Simulation summary

Crystal  Symmetry  System  Method  Result
V2AlC MAX phase  P63/mmc  -3% uniaxial strain along [11-20], other dimensions held  PET-MAD-S 1.6 (machine-learned potential)  lowest optical phonon at the zone centre (negative if imaginary) 109.2 cm⁻¹
Sc3Ir2In3  P-62m  -  DFT (PBEsol)  lowest optical phonon at the zone centre (negative if imaginary) 79.26 cm⁻¹; resistivity from phonons at 300 K (in the basal plane) 30.06 μΩ cm; resistivity from phonons at 300 K (along c) 17.16 μΩ cm; electron-phonon coupling constant λ 0.437; electrons' mean free path at 300 K 5.692 nm
hexagonal Zr3ZnPtNiAl3  P-6, no. 174  -  DFT (PBEsol)  lowest optical phonon at the zone centre (negative if imaginary) 107.5 cm⁻¹
hexagonal Mg2TaAlB8  P6/mmm, no. 191  -  DFT (PBEsol)  lowest optical phonon at the zone centre (negative if imaginary) 87.15 cm⁻¹; resistivity from phonons at 300 K (in the basal plane) 7.648 μΩ cm; resistivity from phonons at 300 K (along c) 29.63 μΩ cm; electron-phonon coupling constant λ 0.385; electrons' mean free path at 300 K 18.69 nm
hexagonal phosphorus trichloride  P6_3, no. 173  at 1.5 GPa  rVV10  lowest optical phonon at the zone centre (negative if imaginary) 68.26 cm⁻¹
tetragonal Sr2Sc2Si2O  I4/mmm, no. 139  -  DFT (PBEsol)  lowest optical phonon at the zone centre (negative if imaginary) 104.9 cm⁻¹
Ga3Al2AsSb4  R3m  -  DFT (r2SCAN)  lowest optical phonon at the zone centre (negative if imaginary) 35.65 cm⁻¹
monoclinic VRh  P2/m, no. 10  -1% biaxial strain in the (001) plane  PET-OMat-S (machine-learned potential)  lowest optical phonon at the zone centre (negative if imaginary) 112.5 cm⁻¹
trigonal Mg2Cd4S3Se3  P3m1, no. 156  at 1.5 GPa  DFT (r2SCAN)  lowest optical phonon at the zone centre (negative if imaginary) 23.23 cm⁻¹; mean electronic relative permittivity 5.166; long-wavelength refractive index (mean over directions) 2.273
Cd3Hg2ZnTe6  P3m1  -  DFT (PBEsol)  lowest optical phonon at the zone centre (negative if imaginary) 17.05 cm⁻¹
Zr4Si2CN  P-3m1  -2.25% biaxial strain in the (0001) plane  DFT (PBEsol)  lowest optical phonon at the zone centre (negative if imaginary) 86.49 cm⁻¹
Nb6AlAu  Pm-3  -  PET-OMAD-S (machine-learned potential)  lowest optical phonon at the zone centre (negative if imaginary) 89.18 cm⁻¹
CuGaS2  P63/mmc  -  DFT (PBEsol)  lowest optical phonon at the zone centre (negative if imaginary) 22.38 cm⁻¹
tetragonal TaTiNb4Si4  P4/m, no. 83  -  DFT (PBEsol)  lowest optical phonon at the zone centre (negative if imaginary) 113.4 cm⁻¹
rhombohedral HgHfBr6  R-3, no. 148  on the lattice of HgHfCl6  DFT (r2SCAN)  lowest optical phonon at the zone centre (negative if imaginary) 26.99 cm⁻¹; mean electronic relative permittivity 5.733; long-wavelength refractive index (mean over directions) 2.394
triclinic BaBr3  P-1, no. 2  -  DFT (r2SCAN)  lowest optical phonon at the zone centre (negative if imaginary) 40.17 cm⁻¹; mean electronic relative permittivity 3.561; long-wavelength refractive index (mean over directions) 1.887